Calculated properties

| Compound | Space group | Case | Method | Result |
|---|---|---|---|---|
| CoW | Pmma, No. 51 | under biaxial strain of -0.75% in the (001) plane | DFT-r2SCAN | lowest optical-branch frequency at the BZ center (negative for an imaginary mode) 63.81 1/cm |
| ordered Sc2In0.5Al0.5 | P-6m2, No. 187 | [0001], [1-100] shear strain component = +1.5% | DFT-r2SCAN | lowest optical-branch frequency at the BZ center (negative for an imaginary mode) 80.71 1/cm |
| AlMoTi | P6_3/mmc, No. 194 | - | DFT-HSE06 | lowest optical-branch frequency at the BZ center (negative for an imaginary mode) -37.33 1/cm |
| ZnNaRbO2 | C2/c, No. 15 | with the lattice vectors of KNaZnO2 | DFT-r2SCAN | lowest optical-branch frequency at the BZ center (negative for an imaginary mode) 62.77 1/cm |
| Cu2GeTe3 | Imm2, No. 44 | +2% biaxial strain in (010), no Poisson relaxation | DFT-PBEsol | lowest optical-branch frequency at the BZ center (negative for an imaginary mode) 49.52 1/cm |
| SbSBr | C2/m, No. 12 | at 8 GPa | DFT (LDA) | lowest optical-branch frequency at the BZ center (negative for an imaginary mode) 58.83 1/cm |
| Ga2MgTe4 | P-42m, No. 111 | - | SOGGA | lowest optical-branch frequency at the BZ center (negative for an imaginary mode) 46.39 1/cm |
| YPtAuAg | I-4m2 | -0.5% uniaxial strain along [001] | DFT-PBEsol | lowest optical-branch frequency at the BZ center (negative for an imaginary mode) 94.42 1/cm |
| Cs3TaO2S2 | Imm2 | at 2 GPa | DFT-PBEsol | lowest optical-branch frequency at the BZ center (negative for an imaginary mode) -76.42 1/cm; average high-frequency dielectric constant 3.481; long-wavelength refractive index n∞ averaged over polarisation directions 1.866 |
| Ba5Te3SSe | Cm | +5.4% shear strain between [001] and [010] | DFT-HSE06 | lowest optical-branch frequency at the BZ center (negative for an imaginary mode) 43.02 1/cm |
| ordered W0.5Mo0.5SiC2 | P3m1, No. 156 | +2% axial strain in the [0001] direction | DFT-r2SCAN | lowest optical-branch frequency at the BZ center (negative for an imaginary mode) 74.18 1/cm |
| roquesite (InCuS2) | - | - | PET-OMAD-S+D3(BJ) (machine-learned potential) | lowest optical-branch frequency at the BZ center (negative for an imaginary mode) 58.89 1/cm |
| CoGe | P6/mmm, No. 191 | - | HISS | lowest optical-branch frequency at the BZ center (negative for an imaginary mode) 47.55 1/cm |
| PdAg3 | Pm-3m, No. 221 | - | vdW-DF3-opt1 | lowest optical-branch frequency at the BZ center (negative for an imaginary mode) 121.7 1/cm |
| LiBa2NbO6 | Fm-3m | - | DFT-PBEsol | lowest optical-branch frequency at the BZ center (negative for an imaginary mode) 107.0 1/cm |
| K2AcScSe4 | P2/m | on the lattice of K2AcYSe4 | DFT-PBEsol | lowest optical-branch frequency at the BZ center (negative for an imaginary mode) 58.49 1/cm; average high-frequency dielectric constant 5.811; long-wavelength refractive index n∞ averaged over polarisation directions 2.411 |
| Ge3O4 | P2_1/c, No. 14 | +0.75% axial strain in the [001] direction | r²SCAN+rVV10 | lowest optical-branch frequency at the BZ center (negative for an imaginary mode) 107.7 1/cm |
| downeyite (SeO2) | - | - | HSE06+D3(BJ) | lowest optical-branch frequency at the BZ center (negative for an imaginary mode) 45.29 1/cm |
| Ni2CaSi2N | I4/mmm, No. 139 | - | DFT-PBEsol | lowest optical-branch frequency at the BZ center (negative for an imaginary mode) 139.7 1/cm |
| MgYScPt2 | I-4m2 | +1.5% biaxial strain in the (001) plane | DFT-HSE06 | lowest optical-branch frequency at the BZ center (negative for an imaginary mode) 49.61 1/cm |
| Mn3Co4Ge2 | P-3m1 | - | DFT-PBEsol | lowest optical-branch frequency at the BZ center (negative for an imaginary mode) 122.0 1/cm |
| In2LaCsI6 | R3, No. 146 | under biaxial strain of -0.8% in the (0001) plane | DFT-r2SCAN | lowest optical-branch frequency at the BZ center (negative for an imaginary mode) 18.88 1/cm; average high-frequency dielectric constant 4.072; long-wavelength refractive index n∞ averaged over polarisation directions 2.018 |
| Al6Si5 | R-3c, No. 167 | under biaxial strain of -0.8% in the (0001) plane | MACE-MPA-0 (machine-learned potential) | lowest optical-branch frequency at the BZ center (negative for an imaginary mode) 62.90 1/cm |
| ordered Ta0.5Nb0.5CoSi | P-4m2, No. 115 | under biaxial strain of +0.75% in the (001) plane | DFT-PBEsol | lowest optical-branch frequency at the BZ center (negative for an imaginary mode) 147.8 1/cm |